Simulation summary

r²SCAN+rVV10 predicts that BiLa₂O₂ (Ibam) has a total magnetic moment of 0.00 μB/formula unit.
HSE06 hybrid DFT predicts that Cu₂Ag₃Co (C2/m) (remark: another spin order may be lower) has a total magnetic moment of 1.92 μB/formula unit.